Computed values

RbKAuI (space group R3m) was studied in HSE, where its calculated bandgap energy equals 3.30 eV.
Ca$_4$Pd (space group I4$_1$/amd) was studied in r²SCAN, where its Im ε$_{inter}$ at ħω = 0.5 eV equals 71, its Im ε$_{inter}$ at ħω = 0.75 eV equals 56, its Im ε$_{inter}$ at ħω = 1 eV equals 28, its Im ε$_{inter}$ at ħω = 1.25 eV equals 16, its Im ε$_{inter}$ at ħω = 1.5 eV equals 9.7 and its Im ε$_{inter}$ at ħω = 2 eV equals 4.3.
monoclinic CeSe2Cl2 (space group C2/m) was studied in HSE, where its calculated bandgap energy equals 1.26 eV.
Ca3Co2Te2O12 (space group P1) was studied in HSE, where its calculated direct band gap equals 3.02 eV and its calculated E$_g$^SOC equals 2.90 eV.
Within r²SCAN, Ca3Au4Si2 (space group C2/m) is found to have a real dielectric function ε$_1$(633 nm) of -6.3 and an imaginary part of the dielectric function at 633 nm of 14.
Within r²SCAN, La$_4$Ag$_3$Zn$_2$ (space group P$\bar{3}$m1) is found to have a DOS(E$_F$) of 0.76 per eV per atom.
Within r²SCAN with HSE06 band edges, the point defect V$_\text{Y}$ in Y$_4$GeO$_8$ (space group Pnma) (site 4c at 0.22 0.25 0.03, in the growth that favours it most) is found to have a formation energy with the Fermi level at midgap of 2.47 eV.
hexagonal Pd$_2$Si was studied in r²SCAN+D4, where its a-axis lattice constant equals 6.450 Å and its c lattice constant equals 3.492 Å. Measurements on it find a = 6.493 Å (Fe2P type).
Within HSEsol, Cs$_2$NaZnF$_6$ (space group Fm$\bar{3}$m) (at 4 GPa) (remark: doubtful: the average over energy may be far from the value at the Fermi level itself, and can even change the other way) is found to have a DOS near E$_F$ (about ±0.2 eV) of 0.810 states/eV per atom.
MnCu$_3$ (space group Pm$\bar{3}$m) was studied in r²SCAN, where its incompressibility equals 136 GPa.
Within r²SCAN, Mo2RhPt (space group Pmm2) is found to have a mean atomic volume of 14.8 Å³ per atom.
LaTiSi$_2$O$_7$ (space group C2) was studied in r²SCAN+U, where its magnitude of e²qQ/h at the Ti site equals 20.9 MHz, its highest Ti NQR frequency equals 4.46 MHz, its EFG V$_{zz}$ (Si) equals -2.82 ×10²¹ V/m² and its EFG asymmetry parameter η at the Si site equals 0.99.